Q: What does DFT-r2SCAN give for SrNiPu₂N₄ in Cmcm, no. 63?
A: The Ni spin moment magnitude (with SOC) is 0.93 μ_B, the Pu spin moment magnitude (with SOC) is 3.25 μ_B, the N spin moment magnitude (with SOC) is 0.25 μ_B and the total spin moment M_spin with spin–orbit coupling (SOC) is 5.70 μB per formula unit.

Q: What does DFT-r2SCAN give for La₂Pt₃Ge in Fmmm, no. 69?
A: The ħω_p (intraband, unscreened) is 2.17 eV, the smallest principal Drude plasma energy ħω_p is 1.86 eV, the ħω of the lowest plasmon is 11.75 eV, the Q_LSP (−ε′/ε″) at 633 nm is 0.29, the absorptance averaged over the solar spectrum in the opaque limit is 44 % and the visible transmittance T_vis at a film thickness of 10 nm is 36 %.

Q: What does DFT-HSE06 give for BiSe2 in C2/m?
A: The computed minimum vertical gap between the valence and conduction bands is 1.30 eV, the computed band-gap energy (incl. SOC) is 0.70 eV and the computed E_g^dir (with SOC) is 0.90 eV.

Q: What does r2SCAN + spin-orbit coupling give for electrons in LiAlTe2 in I-42d?
A: The (S²σ/τ)_max at T = 300 K subject to abs(S) ≥ 100 μV/K is 9.1 ×10¹⁰ W/(m K² s) and the (S²σ/τ)_max at T = 600 K subject to abs(S) ≥ 100 μV/K is 37 ×10¹⁰ W/(m K² s).

Task: estimate the DFT-PBEsol result for Ca₂Ni₄B₄ON in Cmmm, no. 65 (remark: without LO-TO splitting).
Answer: highest optical phonon frequency at Γ 1261 cm-1

Q: What does DFT-r2SCAN give for Sc₆RuTe₂ in P6̄2m, no. 189 (remark: elastically unstable)?
A: The volumetric mass density is 5.23 g/cm^3.

Task: estimate the r2SCAN+rVV10 result for C6H11BrO2 in P21/c.
Answer: principal EFG component V_zz at the Br site 67.5 ×10²¹ V/m², EFG asymmetry (Br) 0.01, magnitude of C_Q(Br) 504 MHz and frequency of the uppermost Br NQR line 252 MHz

Task: estimate the DFT-PBEsol result for Co₂HfSi₂ in I4/mmm, no. 139 (at 4 GPa).
Answer: density of electronic states g(E) within roughly 0.2 eV on either side of the Fermi level 0.486 states/eV per atom, Voigt–Reuss–Hill shear modulus 121.3 GPa, E_VRH 308.2 GPa, elastic stiffness constant C11 349.6 GPa, elastic stiffness constant C12 157.7 GPa and elastic stiffness constant C13 155.6 GPa

Q: What does HSE06 + spin-orbit coupling give for electrons in BiN2F5 in Immm?
A: The max. power factor/τ (T = 300 K) is 5.5 ×10¹⁰ W/(m K² s), the max. power factor/τ (T = 600 K) is 15 ×10¹⁰ W/(m K² s) and the max. power factor/τ (T = 900 K) is 25 ×10¹⁰ W/(m K² s).

Task: estimate the DFT-r2SCAN result for a small electron polaron in BaSr₂O₃ in P3̄m1, no. 164 (remark: no self-trapped carrier was found).
Answer: energy gain of the trapped state over the delocalized state 0.00 eV

Q: What does DFT-r2SCAN give for CuAlTiS₄ in Imma, no. 74?
A: The ΔH_f is -1.2 eV/atom.

Task: estimate the DFT-r2SCAN result for Sc12Co6Ag in Im-3.
Answer: mean Bader effective charge Q_B of Co -1.88 e and mean Bader effective charge Q_B of Ag -2.33 e

Task: estimate the r2SCAN+rVV10 result for BaSb2 in P21/m.
Answer: elastic stiffness constant C44 25.4 GPa, elastic stiffness constant C55 14.2 GPa, elastic stiffness constant C66 30.8 GPa, elastic stiffness constant C15 -4.0 GPa, elastic stiffness constant C25 2.8 GPa and elastic stiffness constant C35 -2.7 GPa

Task: estimate the DFT-r2SCAN result for a (110) film of Cs2TcBr6 (about 11 Å thick (on the ordered crystal's own axes), with I for the outermost Br).
Answer: density of electronic states g(E) within roughly 0.2 eV on either side of the Fermi level 1.495 states/eV per atom

Task: estimate the HISS+SOC result for Si3Al5 in Cmmm (on the lattice of Ga3Al5) (remark: doubtful: it relaxed to a cell whose proportions differ from the given one's by over 8%).
Answer: computed band gap 0.0 eV

Q: What does PET-MAD-S 1.6 (machine-learned potential) give for Ti₂VNi₃ in R3̄m, no. 166 (-2% uniaxial strain along [1-100])?
A: The volume per atom is 13 Å³ per atom.